Calculated properties

At the r2SCAN level, monoclinic CaLa5Ir4 (space group C2/m) shows a DOS(EF) of 0.46 per eV per atom.

At the r2SCAN level, Ag5Zn2In2 (space group P-1) shows a DOS(EF) of 0.25 per eV per atom.

According to r2SCAN, orthorhombic MgScTiS4 (space group Imma) has a DOS(EF) of 0.24 per eV per atom.

According to r²SCAN+rVV10, InSn2Bi (space group P4/mmm) has a DOS(EF) of 0.53 per eV per atom.

At the r2SCAN level, orthorhombic Sr3Pd3Sn (space group Cmcm) shows a DOS(EF) of 0.50 per eV per atom.

At the r2SCAN level, tetragonal Ti4NbNi4P4 (space group I4/m) shows a DOS(EF) of 0.74 per eV per atom.

According to r2SCAN, CaCuIn (space group Pnma) has a DOS(EF) of 0.37 per eV per atom.

At the r2SCAN level, tetragonal PdAgSn (space group P4/nmm) shows a DOS(EF) of 0.35 per eV per atom.

According to r2SCAN, orthorhombic Sr3Au9Sn2 (space group Immm) has a DOS(EF) of 0.29 per eV per atom.

At the r2SCAN level, tetragonal Mg3AgAu12 (space group P4/mmm) shows a DOS(EF) of 0.28 per eV per atom.

At the r2SCAN level, tetragonal YMgPd5Si2 (space group P4/mmm) shows a DOS(EF) of 0.18 per eV per atom.

At the r²SCAN+rVV10 level, monoclinic La6SnSe5 (space group C2/m) shows a DOS(EF) of 0.47 per eV per atom.

At the r²SCAN+U level, trigonal K3FeTe2O9 (space group P-3m1) shows a DOS(EF) of 0.032 per eV per atom.

According to r2SCAN, tetragonal Mn4Pd3Au8 (space group P4/mmm) has a DOS(EF) of 0.31 per eV per atom.

According to r2SCAN, tetragonal Y2NiRh (space group P4/mmm) has a DOS(EF) of 0.56 per eV per atom.

According to r2SCAN, HfRu2IrB (space group P4/mmm) has a DOS(EF) of 0.26 per eV per atom.